DFT results

Compound & Symmetry & Method & 300 K current-weighted mean free path of conduction electrons [nm] & Spin polarisation of the current towards the majority spin [%] \\
\hline
Fe8Ni & I4/mmm & PBEsol & 12 & 76 \\